Simulation summary

TlCuMnTe2Se (P21/m); r2SCAN+rVV10; N(E_F): 0.37 per eV per atom
stannous sulfide (P2₁2₁2₁); r2SCAN+rVV10; electron effective mass: 0.44 mₑ; vs measured: SnS (Pnma): electron mass = 0.45 m_e (density-of-states, approximate)